First-principles data

## Pd2PtSe6 [C2/m]
HSE06 results
calculated direct gap E_g^dir: 0.45 eV
calculated band gap with SOC: 0.07 eV
calculated direct band gap with SOC: 0.40 eV